[Stillinger-Weber (force field)] monoclinic HgCdZnS₃ (Cc): cell volume = 555.2 Å³, number of formula units Z = 4, volume per atom = 23.13 Å³
[r2SCAN+rVV10] tetragonal Fe₂GdGe₂ (I4/mmm): unit cell volume = 167.0 Å³, number of atoms in the cell = 10
[r2SCAN+rVV10] orthorhombic SnGaNO₄ (Pmn2₁): unit-cell volume = 899.5 Å³, number of formula units Z = 10, volume per atom = 12.85 Å³
[LDA] Tl3ClBr2 (P-3m1): unit cell volume = 194.1 Å³, number of atoms in the cell = 6
[PBE] Ta2C (Pnnm): conventional cell volume = 83.52 Å³, number of atoms in the cell = 6
[r2SCAN] tetragonal CuVTa₂ (P4₂/mmc): conventional cell volume (8 atoms) = 124.4 Å³
[r2SCAN+U] orthorhombic V₂O₃ (Ibca): conventional cell volume = 832.8 Å³, number of atoms in the cell = 80
[PBEsol] In2GaSbAs2 (Imm2): conventional cell volume = 339.3 Å³, number of atoms in the cell = 12
[SevenNet-l3i5 (machine-learned potential)] tetragonal AgFe₈ (I4/mmm): cell volume V = 215.6 Å³, number of atoms in the cell = 18
[vdW-DF3-opt2] orthorhombic Zn₃S₂Se (Immm): unit cell volume = 204.7 Å³, number of formula units Z = 2
[GFN1-xTB (tight binding)] zinc-blende SiGe: volume of the unit cell = 185.1 Å³, number of formula units Z = 4, volume per atom = 23.14 Å³
[PBEsol] orthorhombic AgAu₅ (Cmmm): unit cell volume = 203.1 Å³, number of atoms in the cell = 12, volume per atom = 16.93 Å³
[r2SCAN+rVV10] HfSeS (P21/m): cell volume (Z = 2) = 143.8 Å³, volume per atom = 23.97 Å³
[PET-OMAD-S (machine-learned potential)] HfZr2NbSi4 (Pmmm): volume of the unit cell = 134.9 Å³, number of formula units Z = 1
[PBEsol+D3(BJ)] orthorhombic C₄H₆Se₂ (Fdd2): cell volume V = 1167 Å³, number of formula units Z = 8
[PET-MAD-S 1.6 (machine-learned potential)] Au (Fm-3m): conventional cell volume (4 atoms) = 71.27 Å³
[PET-OMat-S (machine-learned potential)] Ba2Zn3As2O2 (I4/mmm): cell volume V (18 atoms) = 358.8 Å³, volume per atom = 19.93 Å³
[r2SCAN] tetragonal Co₄Ca₄B₃C (I4mm): unit-cell volume (Z = 2) = 400.3 Å³, volume per atom = 16.68 Å³
[PBE] beta-Pd₃Mg: unit cell volume (4 atoms) = 62.41 Å³
[CHGNet 0.3.0 (machine-learned potential)] wurtzite CuCl (P6₃mc): volume of the unit cell = 78.80 Å³, number of formula units Z = 2, volume per atom = 19.70 Å³
[r2SCAN] cubic Be₄CrV (F4̄3m): unit cell volume = 229.4 Å³, number of formula units Z = 4, volume per atom = 9.560 Å³
[WC] hexagonal SnHgBa (P6̄m2): volume of the conventional unit cell (Z = 1) = 96.10 Å³, volume per atom = 32.03 Å³
[r2SCAN] trigonal Cu₁₅Te₈ (P3m1): conventional cell volume = 438.8 Å³, number of atoms in the cell = 23, volume per atom = 19.08 Å³
[r2SCAN+rVV10] orthorhombic CaN₆ (Fddd): conventional cell volume (Z = 8) = 721.8 Å³, volume per atom = 12.89 Å³
[PBEsol] monoclinic Cu₃KS₂ (C2/m): unit-cell volume (24 atoms) = 413.0 Å³
[SevenNet-0 (machine-learned potential)] tetragonal InLa₃Cd₂ (P4/mmm): volume of the conventional unit cell (Z = 1) = 184.6 Å³, volume per atom = 30.76 Å³
[r2SCAN+U] Ce4PuO10 (I4/mmm): unit cell volume = 401.1 Å³, number of atoms in the cell = 30
[r2SCAN] tetragonal InPd₂Zr₂Sb (I4̄2d): conventional cell volume = 515.3 Å³, number of formula units Z = 4
[r2SCAN] tetragonal InAg₃Sb₂ (I4/mmm): unit-cell volume (12 atoms) = 287.0 Å³
[PBEsol] triclinic SiCO₄ (P1): volume of the conventional unit cell = 142.6 Å³, number of formula units Z = 2
[r2SCAN] monoclinic Cu₂PdSr₂ (C2/m): unit-cell volume (20 atoms) = 495.6 Å³
[r2SCAN+U] trigonal CrIn₂O₃ (P3̄): volume of the unit cell = 167.9 Å³, number of formula units Z = 2